First-principles data

crystal & space group & theory & result \\
\hline
USbAs & P4/nmm & DFT (r2SCAN) & volume of the unit cell 149.1 Å³; number of formula units Z 2; volume per atom 24.85 Å³ \\
Nb5Se4 & I4/m, #87 & DFT-PBEsol & conventional cell volume 330.7 Å³; number of atoms in the cell 18 \\
MgYbSi & Pnma, #62 & DFT (r2SCAN) & volume of the unit cell 261.2 Å³; number of formula units Z 4; volume per atom 21.77 Å³ \\
Na2LiSbO4 & P-6m2 & SevenNet-0 (machine-learned potential) & unit cell volume 107.9 Å³; number of formula units Z 1; volume per atom 13.49 Å³ \\
Au4Ru4MoTa3 & Imm2, #44 & DFT (r2SCAN) & cell volume 388.4 Å³; number of formula units Z 2 \\
TiZrSr2O6 & Fm-3m, #225 & PET-MAD-S 1.6 (machine-learned potential) & cell volume 520.7 Å³; number of formula units Z 4 \\
GaCuNaS3 & Imm2, #44 & DFT-PBE & unit cell volume (Z = 2) 224.7 Å³; volume per atom 18.72 Å³ \\
Ni9PdSn2 & P4/mmm & MACE-MPA-0 (machine-learned potential) & unit-cell volume 151.9 Å³; number of formula units Z 1 \\
MoNiAs2 & P6_3/mmc, #194 & DFT (r2SCAN) & cell volume V (8 atoms) 121.4 Å³ \\
AsTaSe4 & Cmmm, #65 & MACE-MPA-0 (machine-learned potential) & volume of the unit cell 301.6 Å³; number of formula units Z 2 \\
CaCu2Ga & R-3m & DFT (r2SCAN) & unit-cell volume (hexagonal axes, Z = 3) 226.9 Å³ \\
Ta2ZrScC4 & P2/m, #10 & DFT (r2SCAN) & volume of the unit cell (Z = 1) 94.64 Å³; volume per atom 11.83 Å³ \\
Ga5N2As3 & Imm2 & PET-MAD-S 1.6 (machine-learned potential) & unit cell volume (20 atoms) 350.2 Å³ \\
Ba2LiAg3Al4 & P-4m2 & DFT (r2SCAN) & volume of the unit cell (10 atoms) 237.2 Å³; volume per atom 23.72 Å³ \\
NbTeS & P2/m & rev-vdW-DF2 & cell volume 136.4 Å³; number of formula units Z 2; volume per atom 22.74 Å³ \\
CuV4S8 & F-43m & DFT-PBEsol & cell volume (52 atoms) 834.6 Å³ \\